crystal; space group; functional; remark; result
tetragonal Cs2AgTlCl2F4; I4/mmm, No. 139; DFT-PBEsol; doubtful; "average ε∞ 3.863; directionally averaged long-wavelength refractive index 1.966"
monoclinic C14H10HgN6S2; C2/c, No. 15; r²SCAN+rVV10; -; "energy above the convex hull 309 meV per atom; cohesive energy 4.93 eV atom⁻¹; density 2.17 g cm⁻³; ΔEf with SOC 0.128 eV atom⁻¹"
tetragonal ZrIr2Si2; P4/nmm, No. 129; DFT-r2SCAN; -; electronic DOS at the Fermi energy 0.55 per eV per atom
In2TaNb2S6; R32; r²SCAN+rVV10; -; "optical reflectivity R at 450 nm 41 %; optical reflectivity R at 550 nm 34 %; optical reflectivity R at 633 nm 36 %; optical reflectivity R at 650 nm 38 %"